Calculated properties

| Formula | Symmetry | Method | Result |
|---|---|---|---|
| tetragonal MoGeSi | #107 | DFT-r2SCAN | conventional cell volume (Z = 2) 85.29 Å³ |
| LaNbV2Se5 | P1 | r2SCAN+rVV10 | conventional cell volume (54 atoms) 1151 Å³ |
| Fe3C-type Pd₃Si | - | DFT-r2SCAN | conventional cell volume 232.2 Å³; number of formula units Z 4; volume per atom 14.51 Å³ |
| trigonal CsCuIrCl₆ | #149 | DFT-PBEsol | conventional cell volume (9 atoms) 257.8 Å³ |
| triclinic HfTeSe₂S₂ | #2 | r2SCAN+D3(BJ) | conventional cell volume (Z = 2) 302.5 Å³ |
| monoclinic CuAl₇ | #12 | MACE-MPA-0 (machine-learned potential) | conventional cell volume 252.3 Å³; number of formula units Z 2 |
| MnCoRuSi | F-43m | DFT-r2SCAN | conventional cell volume 190.9 Å³; number of atoms in the cell 16 |
| hexagonal Tc₃Al | #194 | DFT-PBEsol | conventional cell volume 112.9 Å³; number of formula units Z 2 |
| tetragonal MgInAlTe₄ | #82 | r2SCAN+rVV10 | conventional cell volume (Z = 2) 469.1 Å³ |
| cubic ordered PbHf₀.₅Ti₀.₅O₃ | #225 | DFT-PBE | conventional cell volume (40 atoms) 531.5 Å³; volume per atom 13.29 Å³ |
| Sr2CuO4 | I4/mmm | PBE+D3(BJ) | conventional cell volume 184.2 Å³; number of formula units Z 2 |
| NbPt6Zn | Amm2 | PET-OMat-S (machine-learned potential) | conventional cell volume (48 atoms) 748.0 Å³; volume per atom 15.58 Å³ |
| tetragonal YMnNiSi₂ | #119 | DFT-r2SCAN | conventional cell volume 158.2 Å³; number of formula units Z 2; volume per atom 15.82 Å³ |
| trigonal HfV₂S₆ | #162 | rVV10 | conventional cell volume 175.7 Å³; number of formula units Z 1 |
| InGeSiP | Pmn21 | r2SCAN+rVV10 | conventional cell volume (Z = 2) 184.4 Å³; volume per atom 23.05 Å³ |
| Au6MgCu7 | Amm2 | DFT-r2SCAN | conventional cell volume (Z = 2) 405.9 Å³ |
| rhombohedral K₂B₂S₃O₁₃ | #155 | DFT-r2SCAN | conventional cell volume (hexagonal axes, Z = 3) 868.8 Å³ |
| tetragonal SrRuIrGa₂ | #119 | DFT-HSE06 | conventional cell volume (10 atoms) 195.6 Å³; volume per atom 19.56 Å³ |
| tetragonal Nb₃Ga | #123 | DFT-r2SCAN | conventional cell volume (16 atoms) 281.1 Å³ |
| rhombohedral Zr₂Ru₃OsSi₂ | #160 | DFT-r2SCAN | conventional cell volume (hexagonal axes, Z = 3) 355.4 Å³ |
| rhombohedral PtNi₂Si₄ | #166 | BLYP | conventional cell volume (hexagonal axes) 309.4 Å³; number of atoms in the cell 21 |
| trigonal Pt₂AuH | #156 | DFT-r2SCAN | conventional cell volume 52.04 Å³; number of formula units Z 1; volume per atom 13.01 Å³ |
| trigonal GaNb₄S₉ | #156 | r2SCAN+rVV10 | conventional cell volume (14 atoms) 362.3 Å³; volume per atom 25.88 Å³ |
| Li2AgAuO2 | Fmmm | SevenNet-0 (machine-learned potential) | conventional cell volume (48 atoms) 664.2 Å³ |